{"formula": "Ag₂CdSnTe₃S", "sg": "Cm, monoclinic", "case": "hole-type charge carriers", "xc": "r2SCAN+SOC", "remark": "The undoped crystal's own electrons and holes change the coefficient by 10 μV/K or more up to 10¹⁸ per cm³ at 300 K, up to 10¹⁹ at 600 K and up to 10²⁰ at 900 K, and the second set's often at heavier doping and lower temperature too. Those values, of which some even have their sign reversed, hang on the gap, and on giving electrons and holes the same relaxation time. r2SCAN usually makes a gap too narrow. HSE06 gives these bands a gap of 0.57 eV", "Seebeck coefficient (1e+18 cm⁻³ doping, 300 K) [μV/K]": 369, "Seebeck coefficient (1e+19 cm⁻³ doping, 300 K) [μV/K]": 213, "Seebeck coefficient (1e+20 cm⁻³ doping, 300 K) [μV/K]": 108, "Seebeck coefficient (1e+21 cm⁻³ doping, 300 K) [μV/K]": 58}
{"formula": "Co₂ZnSi", "sg": "P4/mmm, tetragonal", "xc": "r2SCAN", "highest magnetic moment on any atom [μB]": 0.63, "volume magnetization μ_0M [T]": 0.00, "abs(P(E_F)) [%]": 0.00, "lowest energy among non-FM spin configurations, referenced to FM [meV per magnetic atom]": -13}